DFT results

Formula, Symmetry, Method, Result
wurtzite ZnS, P63mc, PET-OMat-S+D3(BJ) (machine-learned potential), cell volume (Z = 2) 77.91 Å³
Ni3Zn, I4/mmm, DFT-r2SCAN, unit cell volume 88.24 Å³; number of formula units Z 2; volume per atom 11.03 Å³
BaTiO3, Amm2, DFT (LDA), volume of the conventional unit cell (10 atoms) 123.9 Å³
PbB2O4, Ama2, DFT-r2SCAN, volume of the unit cell (Z = 4) 278.9 Å³; volume per atom 9.960 Å³
SiGe, Pmm2, SevenNet-l3i5 (machine-learned potential), unit-cell volume 176.0 Å³; number of atoms in the cell 8
FeNi3S4, P-43m, DFT-PBEsol, conventional cell volume (8 atoms) 127.8 Å³; volume per atom 15.98 Å³
Pd6SnTeS, I4mm, DFT-r2SCAN, cell volume V 317.5 Å³; number of atoms in the cell 18
LaSiAsO6, P312, DFT-r2SCAN, unit cell volume 105.2 Å³; number of atoms in the cell 9
In3BP4, P-4m2, MACE-MPA-0 (machine-learned potential), unit cell volume 180.0 Å³; number of atoms in the cell 8
Sn2CGe, R3m, MACE-MPA-0 (machine-learned potential), cell volume (hexagonal axes) 266.8 Å³; number of atoms in the cell 12
Pr3Rh7Pd2, R-3m, DFT-r2SCAN, "unit-cell volume (hexagonal axes, 36 atoms) 650.9 Å³"
Sc2LiGa, I4/mmm, DFT-PBEsol, unit cell volume 148.7 Å³; number of formula units Z 2